CoAuAg₂O₄ in #6 (using the Na₂AuCoO₄ cell parameters) was studied in mBEEF, where its total magnetic moment per atom equals 0.00 μB per atom.
Within r2SCAN+U, Ti₂FeO₅ in #63 is found to have a ratio of bulk modulus to shear modulus of 2.80, a longitudinal sound velocity of 8.12 km/s, a transverse sound velocity of 3.99 km/s, a Debye sound velocity v_D of 4.48 km/s, a T_D of 589 K and a κ_L,min of 1.7 W m⁻¹ K⁻¹.
An Al atom occupying a Zr lattice site (Al_Zr) in ZrKCsS₃ in #15 was studied in r2SCAN+rVV10 with HSE06 band edges, where its ZPL of the conduction-band-to-defect transition (initial charge state 0) equals 1.91 eV, its reorganisation energy λ for electron capture by a centre of charge 0 equals 1.08 eV, its mean energy of the phonons coupled to electron capture by a center of charge 0 equals 30 meV, its Huang–Rhys factor S (lower bound, electron capture, q = 0) equals 35.8, its classical electron capture barrier for charge state 0 equals 0.16 eV and its emission maximum assuming radiative electron capture by a center of charge 0 equals 0.84 eV.
AlZnAsSe in #160 was studied in DFT (r2SCAN), where its maximum directional lattice thermal conductivity at 300 K from the Boltzmann transport equation with r2SCAN equals 19.28 W m⁻¹ K⁻¹.
RhCoCaAs₂ in #119 was studied in DFT (r2SCAN), where its modulus of the cobalt nuclear quadrupole coupling e²Qq/h equals 3.97 MHz, its highest NQR transition frequency for Co equals 0.851 MHz, its electric field gradient V_zz at Rh equals 0.33 ×10²¹ V/m², its EFG asymmetry parameter η at the Rh site equals 0.30, its electric field gradient V_zz at As equals 12.1 ×10²¹ V/m² and its EFG asymmetry parameter η at the As site equals 0.12.
GaCu₃La₂ in #69 was studied in DFT (r2SCAN), where its occupation n_4s per Ga atom equals 1.3, its occupied Ga 4s band centre relative to E_F equals -6.30 eV, its occupation n_4p per Ga atom equals 2.5 and its occupied Ga 4p band centre relative to E_F equals -1.82 eV.
Within DFT (r2SCAN), Zr6O in P2221 is found to have a bulk modulus of 115 GPa.
a Ga₀.₅₆₂₅Al₀.₄₃₇₅Sb/In₀.₈₇₅Al₀.₁₂₅As₀.₈₇₅Sb₀.₁₂₅ heterostructure on a (001) InAs substrate was studied in HSE06 + spin-orbit coupling, where its electron barrier from Ga0.5625Al0.4375Sb into In0.875Al0.125As0.875Sb0.125 equals -1.111 eV, its hole barrier from Ga0.5625Al0.4375Sb into In0.875Al0.125As0.875Sb0.125 equals 0.376 eV, its theoretical bandgap of Ga0.5625Al0.4375Sb equals 1.113 eV and its theoretical bandgap of In₀.₈₇₅Al₀.₁₂₅As₀.₈₇₅Sb₀.₁₂₅ equals 0.378 eV.
A P atom occupying a S lattice site (P_S) in NaCNS in #62 (substitution level 1/8) was studied in DFT (LDA), where its net μ_spin per cell equals 1 Bohr magnetons and its largest local spin magnetic moment μ_spin equals 0.629 Bohr magnetons.
Within r2SCAN with HSE06 band edges, H in an interstitial position (Hᵢ) in ordered Ga₀.₅Al₀.₅N in #26 is found to have an E(−/+) - E_VBM of 3.05 eV and an E_CBM - E(−/+) of 1.33 eV.
Within DFT (r2SCAN), MgZr3 in I4/mmm (+1.5% biaxial strain in the (001) plane, other dimensions held) (remark: without LO-TO splitting) is found to have a highest Γ-point phonon frequency of 255 cm-1.
Within HSE06 + spin-orbit coupling, ZrSrN₂ in #166 is found to have an electrical conductivity per relaxation time σ/τ of the undoped material at 600 K of 0.00010 ×10¹⁸ per Ω m s and an electrical conductivity per relaxation time σ/τ of the undoped material at 900 K of 0.0082 ×10¹⁸ per Ω m s.
Within DFT (r2SCAN), Zn₂Cu₂Sr in #15 is found to have a small-sphere absorption in water over the 400–700 nm range of 28 μm²/μm³ and a small-sphere absorption in water over the 700–1350 nm range of 3.5 μm²/μm³.
Within DFT (r2SCAN), the (101) Pt₂SrSb₂ surface in #129 (half a layer of Sr termination above half a layer of Sr and PtSb) is found to have a Δz of surface Sr (positive away from the slab center) of -0.38 Å.
Within DFT (r2SCAN), an Al atom occupying a Ni lattice site (Al_Ni) in CuNi₂Mo in #123 (substitution level 1/16) is found to have a unit cell dimension a of 2.596 Å, a c lattice constant of 7.132 Å, an avg. dopant–NN distance (12 neighbors) of 2.606 Å and a change in cell volume per atom of 0.869 %.
In5AlGa2PAs7 in Pm (-4.5% biaxial strain in the (100) plane, other dimensions held) was studied in DFT-PBEsol (remark: doubtful: the gap is so narrow that the bands may be inverted), where its directional harmonic mean hole mass ⟨1/m_h*⟩⁻¹ equals 0.077 m_e.
Within r2SCAN+rVV10 and r2SCAN, ZnBeTe2 in Cm is found to have a stiffness coefficient c46 of 7.6 GPa.
FeLa₂S₄ in #11 was studied in HSE06+D3, where its formation enthalpy equals -2.08 eV per atom.
the (21̄1̄2) Mo₆V₃Mg₂N₁₂ surface in #162 was studied in DFT-PBEsol, where its γ_surf equals 2.09 J/m2.
BiPbRb in #44 was studied in hybrid DFT (HSE06), where its theoretical E_g (with SOC) equals 0.00 eV.
Within DFT (r2SCAN), ZnRhMg₃ in #59 is found to have an electric field gradient V_zz at Rh of -5.79 ×10²¹ V/m², an EFG asymmetry parameter η at the Rh site of 0.27, an electric field gradient V_zz at Zn of -8.74 ×10²¹ V/m², an EFG asymmetry parameter η at the Zn site of 0.41, a modulus of the zinc nuclear quadrupole coupling e²Qq/h of 25.8 MHz and a highest NQR transition frequency for Zn of 7.49 MHz.
Within DFT (r2SCAN), In₂Ti₄Hf₂N in #139 is found to have a normalized volume derivative of the magnetic moment, (V/M)(dM/dV) of 2.74 and a bulk modulus B of 122 GPa.
ScBiAg₂S₄ in #10 was studied in r2SCAN + spin-orbit coupling, where its valence-band spin splitting equals 0.00 meV, its linear spin-splitting coefficient for holes equals 0.00 eV Å, its spin-orbit-induced spin splitting in the conduction band equals 0.00 meV and its CB spin-splitting coefficient α equals 0.00 eV Å.
Within vdW-DF3-opt1, K2InH5 in P4/mmm is found to have a directional harmonic mean hole mass ⟨1/m_h*⟩⁻¹ of 0.669 m_e, an isotropic shear modulus μ (Hill approximation) of 11.07 GPa, an isotropic Young's modulus in the Voigt–Reuss–Hill (VRH) scheme of 27.72 GPa, an elastic stiffness constant C11 of 36.02 GPa and an elastic stiffness constant C12 of 1.09 GPa.